Calculated properties

Within the study of a defect (r2SCAN, along one configuration coordinate), a Ge_P center in monoclinic ordered BeSnAs0.5P1.5 (space group C2) is found to have a full width at half height of the defect luminescence band at 300 K of 0.24 eV and a HR factor of the defect of 3.0.